a learned potential (on structures that it relaxed and DFT didn't) gives Li₁₀Ni₂₇Sn₃O₄₀ in P1 (ion: Li, by: vacancy, directions: 3) a migration barrier for Li by vacancies in all three directions, by a learned potential of 2.10 eV.